Crystal & Symmetry & Method & Spectral width of the hyperbolic regime [eV] & Mean imaginary part of the interband dielectric function from 800 to 2500 nm \\
\hline
Sr$_2$Pt$_3$SnGe$_4$ & P$\bar{4}$m2, tetragonal & r2SCAN & 0.00 & 34 \\